Simulation summary

Task: estimate the r2SCAN+U+rVV10 result for IrVI6 [P-31m].
Answer: E(VB) − E(VB−1) in the spin channel of the valence-band maximum 0.00 eV

Q: What does r2SCAN+rVV10 with HSE06 band edges give for a Co₂FeAl (111) contact to trigonal La₂O₃ (0001) (remark: this method failed a lab check: a barrier's change between two metals on one substrate)?
A: The Schottky barrier to the conduction band is 1.34 eV and the Schottky barrier to the valence band is 3.94 eV.

Q: What does HSE06+D3 give for Cu3CdTi4O12 [Im-3]?
A: The calculated Eg^dir is 3.41 eV.

Task: estimate the r2SCAN+rVV10 result for the HfSiO₄ (101)/Ga₂AsP (112) [zincblende (110)] interface.
Answer: W_sep 0.577 J/m^2, closest atomic contact across the interface 1.99 Å and interface dipole potential -0.336 eV